Simulation summary

[PBEsol+DMFT at 600 K with a fixed double counting] CoBe3 (Fm-3m), double counting: fixed, kelvin: 600: magnetic-ion share of the DMFT DOS at the gap edge where that share is smaller (0 if gapless or if a wide band sets the gap) = 0.0 %